Calculated properties

* AlGaSb2 (P-4m2): DFT (PBE) volume of the unit cell (4 atoms) 120.5 Å³
* cubic ZrO2: DFT-LDA volume of the unit cell 127.1 Å³, number of atoms in the cell 12
* TiTaMoAl (Pmmm): r2SCAN meta-GGA volume of the unit cell 64.96 Å³, number of atoms in the cell 4
* Rh2Ho (Fd-3m): r2SCAN+D4 volume of the unit cell 411.4 Å³, number of atoms in the cell 24, volume per atom 17.14 Å³
* NiIn2 (I4/mcm): SevenNet-0 (machine-learned potential) volume of the unit cell 234.5 Å³, number of formula units Z 4
* Hf2LaKO6 (Amm2): MACE-MPA-0 (machine-learned potential) volume of the unit cell (20 atoms) 282.2 Å³
* CaLi2I4 (Cmmm): r2SCAN+rVV10 volume of the unit cell (14 atoms) 452.9 Å³
* Ga2NAs (P3m1): DFT (PBE) volume of the unit cell (Z = 1) 69.58 Å³
* perovskite MgGeO3: SG4 volume of the unit cell 184.5 Å³, number of formula units Z 4
* PtGe2 (Fm-3m): SCAN volume of the unit cell (Z = 4) 210.2 Å³, volume per atom 17.51 Å³
* CrO (P4_2/mmc): CHGNet 0.3.0 (machine-learned potential) (remark: not the ground state) volume of the unit cell 50.82 Å³, number of formula units Z 2
* Ta4As5P3 (P1): r2SCAN meta-GGA volume of the unit cell 206.9 Å³, number of formula units Z 1
* MgZnO2 (Pmn21): DFT (PBEsol) volume of the unit cell (8 atoms) 98.79 Å³
* NaB13C2 (Imma): r2SCAN meta-GGA volume of the unit cell 498.6 Å³, number of atoms in the cell 64
* B4C (Cm): rVV10 volume of the unit cell 218.7 Å³, number of formula units Z 6
* NbScSi4 (I4/mmm): MACE-MPA-0 (machine-learned potential) volume of the unit cell (12 atoms) 207.9 Å³, volume per atom 17.32 Å³
* CaSr3N4H2 (P1): PET-OMat-S (machine-learned potential) volume of the unit cell 174.1 Å³, number of formula units Z 1
* C7H5FeNO5 (P2_1/c): r2SCAN+rVV10 volume of the unit cell 724.3 Å³, number of formula units Z 4
* VNbTa4N6 (P-6): DFT-LDA volume of the unit cell 128.7 Å³, number of formula units Z 1, volume per atom 10.73 Å³
* Ru2Nb (Fd-3m): SCAN volume of the unit cell 365.7 Å³, number of formula units Z 8
* CoIrRuTa (Pmmm): DFT-LDA volume of the unit cell 53.11 Å³, number of formula units Z 1, volume per atom 13.28 Å³
* wurtzite AlP (P63mc): DFT (PBEsol) volume of the unit cell (Z = 2) 81.88 Å³
* Sn3Nb2C (P-3m1): r2SCAN+rVV10 volume of the unit cell (Z = 1) 117.2 Å³
* Zn4MgS3Se2 (Imm2): HSE06 hybrid DFT volume of the unit cell 435.1 Å³, number of formula units Z 2